Simulation summary

compound  space group  case  functional  remark  ΔH_f (E_F = E_VBM + E_g/2) [eV]
Mg8B5N10I  Imma  silicon at the boron position (Si_B), site 8h at 0 0.04 0.65, in the growth that favours it most  r2SCAN with HSE06 band edges  -  2.80
HgCd2O3  R-3m  cadmium on the mercury site (Cd_Hg), in equilibrium with the phases into which the crystal would decompose  r2SCAN with HSE06 band edges  -  1.06
ZnGa2SiAs4  I-42m  zinc on the gallium site (Zn_Ga), in the growth that favours it most  r2SCAN with HSE06 band edges  -  -0.29
Ba4Zr3TiO12  I4mm  Zr vacancy, site 2a at 0 0 0.25, in the growth that favours it most  r2SCAN with HSE06 band edges  By its imaginary polar vibration the perfect crystal would distort at 0 K, and these numbers are for the undistorted form  2.30
Mg2GaPN4  Pmn21  cobalt at the magnesium position (Co_Mg), in the growth that favours it most  r2SCAN with HSE06 band edges  -  1.45
Mg2HgCdSe4  I-42m  aluminum at the magnesium position (Al_Mg), in the growth that favours it most  r2SCAN+rVV10 with HSE06 band edges  -  -0.21
Ca2CuZn2P3  P63/mmc  Zn vacancy, in the growth that favours it most  r2SCAN with HSE06 band edges  further charges may be stable  0.02
Mg6CdZnO8  P4/mmm  lithium at the magnesium position (Li_Mg), site 1a at 0 0 0, in the growth that favours it most  r2SCAN with HSE06 band edges  -  -1.16
YF3  P-3c1  fluorine-site vacancy (V_F), site 12g at 0.07 0.37 0.92, in the growth that favours it most  r2SCAN with HSE06 band edges  further charges may be stable  -1.98
Ca5Ge3O11  P-1  interstitial H, in the growth that favours it most  r2SCAN with HSE06 band edges  -  0.44
Sc4In2O9  P-3c1  chlorine at the oxygen position (Cl_O), site 6f at 0.31 0 0.25, in the growth that favours it most  r2SCAN with HSE06 band edges  -  1.64
β-GaTe  -  gallium-site vacancy (V_Ga), in the growth that favours it most  r2SCAN+rVV10 with HSE06 band edges  further charges may be stable  1.17
ilmenite-type TiSnO3  R-3  tin self-interstitial (Sn_i), in the growth that favours it most  r2SCAN+rVV10 with HSE06 band edges  further charges may be stable  1.75
Mg4Sb2O9  P-3c1  magnesium-site vacancy (V_Mg), site 4d at 1/3 2/3 0.31, in the growth that favours it most  r2SCAN with HSE06 band edges  -  3.47
C8H14ClGaN6S2  P-1  oxygen at the chlorine position (O_Cl), in equilibrium with the phases into which the crystal would decompose  r2SCAN+rVV10 with HSE06 band edges  -  1.45
MgCoBO4  Pnma  aluminum at the magnesium position (Al_Mg), in the growth that favours it most  r2SCAN with HSE06 band edges  -  0.23
Ca4P6O19  P-1  calcium self-interstitial (Ca_i), in the growth that favours it most  r2SCAN with HSE06 band edges  further charges may be stable  2.56
CsLiHgTe2  I-4m2  tellurium self-interstitial (Te_i), in the growth that favours it most  r2SCAN+rVV10 with HSE06 band edges  -  1.53
BaGeTeO6  P312  oxygen-site vacancy (V_O), in the growth that favours it most  r2SCAN with HSE06 band edges  further charges may be stable  1.51
BaAu2O4  I41/a  nickel at the barium position (Ni_Ba), in equilibrium with the phases into which the crystal would decompose  r2SCAN with HSE06 band edges  further charges may be stable  4.08
BaGaF5  P212121  yttrium at the barium position (Y_Ba), in the growth that favours it most  r2SCAN with HSE06 band edges  -  -0.32
α-HgS  -  dysprosium at the mercury position (Dy_Hg), in the growth that favours it most  r2SCAN+rVV10 with HSE06 band edges  -  1.07
ordered ZnSe0.2S0.8  I-4m2  sulfur-site vacancy (V_S), site 4f at 0 0.5 0.65, in the growth that favours it most  r2SCAN with HSE06 band edges  -  2.10
ZnIn2TeSe3  P1  Ho on In's site, site 1a at 0.26 0.77 0.51, in the growth that favours it most  r2SCAN+rVV10 with HSE06 band edges  -  1.47